DFT results

Within r2SCANh, Fe17V2O48P11 (P1) is found to have a r2SCANh band gap of 1.71 eV.